At the r²SCAN level, AlC2Ca2Li [#72] shows a volume of the conventional unit cell of 330.0 Å³, a number of formula units Z of 4 and a volume per atom of 13.75 Å³.